PH5F4 [No. 8] | r²SCAN+D4 | unit cell volume (Z = 2): 204.0 Å³ | volume per atom: 10.20 Å³
CsCu2I3 [No. 63] | r²SCAN+rVV10 | unit cell volume: 813.4 Å³ | number of atoms in the cell: 24 | volume per atom: 33.89 Å³
CaYS2 [No. 123] | DFT (PBEsol) | unit cell volume (4 atoms): 84.11 Å³ | volume per atom: 21.03 Å³
HfZrSn2S8 [No. 119] | HSE06 hybrid DFT | unit cell volume: 565.0 Å³ | number of formula units Z: 2